Computed values

| compound | space group | method | result |
|---|---|---|---|
| GeSiN2O | Cm | DFT (PBEsol) | unit cell volume (Z = 4) 256.5 Å³ |
| SrSc<sub>2</sub>NbO<sub>6</sub> | No. 155 | BLYP | unit cell volume (hexagonal axes, 30 atoms) 409.0 Å³ |
| CeCo3B2 | P6/mmm | B3LYP | unit cell volume 70.08 Å³; number of atoms in the cell 6 |
| Cd3STe2 | I4/mmm | DFT (PBE) | unit cell volume (Z = 2) 316.4 Å³ |
| In<sub>2</sub>Sn<sub>2</sub>S<sub>3</sub> | No. 15 | r²SCAN+rVV10 | unit cell volume (28 atoms) 698.9 Å³ |
| K<sub>2</sub>H<sub>2</sub>S | No. 15 | hybrid DFT (HSE06) | unit cell volume 417.2 Å³; number of formula units Z 4; volume per atom 20.86 Å³ |
| TaWCN | P3m1 | DFT (PBE) | unit cell volume 51.91 Å³; number of formula units Z 1; volume per atom 12.98 Å³ |
| TiTa<sub>3</sub>O<sub>6</sub> | No. 148 | r²SCAN+U | unit cell volume (hexagonal axes, 60 atoms) 781.8 Å³; volume per atom 13.03 Å³ |
| bcc lithium metal | - | AM05 | unit cell volume (2 atoms) 41.18 Å³; volume per atom 20.59 Å³ |
| Al<sub>6</sub>P<sub>2</sub>Sb<sub>3</sub>As | No. 8 | DFT (r2SCAN) | unit cell volume (Z = 2) 601.5 Å³ |
| Cs2CaCd2S4 | C2/m | PET-OMAD-S (machine-learned potential) | unit cell volume 502.2 Å³; number of atoms in the cell 18 |
| PbGeS<sub>3</sub> | No. 14 | r²SCAN+rVV10 | unit cell volume (20 atoms) 497.8 Å³ |
| K<sub>2</sub>NiVF<sub>6</sub> | No. 123 | r²SCAN+U+rVV10 | unit cell volume 133.6 Å³; number of formula units Z 1 |
| GdPt<sub>2</sub>In<sub>5</sub>Sn<sub>2</sub> | No. 119 | DFT (r2SCAN) | unit cell volume 463.4 Å³; number of atoms in the cell 20 |
| Ge<sub>2</sub>As<sub>2</sub>STe<sub>4</sub> | No. 8 | DFT (r2SCAN) | unit cell volume (Z = 2) 512.0 Å³; volume per atom 28.44 Å³ |
| HfTiI8 | C2 | MACE-MPA-0+D3(BJ) (machine-learned potential) | unit cell volume 769.6 Å³; number of atoms in the cell 20; volume per atom 38.48 Å³ |